formula; symmetry; theory; result
AlTaS4; I41md; SevenNet-0 (machine-learned potential); "unit-cell volume 483.4 Å³; number of formula units Z 4"
IrCuPt4; I422; MS-PBEl; cell volume (12 atoms) 178.8 Å³
NiCoO(PO4); C2/c; DFT (r2SCAN); unit-cell volume (Z = 4) 323.5 Å³
SF2; P2_1; r²SCAN+D4; "unit cell volume 95.58 Å³; number of atoms in the cell 6"
Pt2MoTeSe5; Cm; DFT-PBEsol; "unit-cell volume 380.6 Å³; number of formula units Z 2"
Pt5Te4; P2_1/c; DFT (r2SCAN); "cell volume 393.3 Å³; number of formula units Z 2"
TiN; -; DFT-PBEsol; unit cell volume (Z = 4) 74.65 Å³
TiGeSi; Cmcm; r²SCAN+rVV10; "unit cell volume 180.2 Å³; number of formula units Z 4; volume per atom 15.02 Å³"
MgCd2SeTe2; P3m1; DFT-PBEsol; "cell volume 189.4 Å³; number of formula units Z 1; volume per atom 31.56 Å³"
W4Ag; I4/m; r²SCAN+SOC; volume of the unit cell (10 atoms) 161.9 Å³
Fe6GaGe; Amm2; PET-OMat-S (machine-learned potential); volume of the conventional unit cell (16 atoms) 193.1 Å³
CuZn2GaTe4; Pmn21; r²SCAN+rVV10; "cell volume V 440.2 Å³; number of atoms in the cell 16"